Simulation summary

Within r2SCAN meta-GGA, tetragonal ScLiF4 [I4_1/a] is found to have an average on-site harmonic force constant for lithium of 78 N/m, an average on-site harmonic force constant for scandium of 266 N/m and an average on-site harmonic force constant for fluorine of 124 N/m.
monoclinic BaAu2S4O16 [C2/m] was studied in r2SCAN meta-GGA, where its average on-site harmonic force constant for barium equals 92 N/m, its average on-site harmonic force constant for gold equals 469 N/m, its average on-site harmonic force constant for sulfur equals 1188 N/m and its average on-site harmonic force constant for oxygen equals 373 N/m.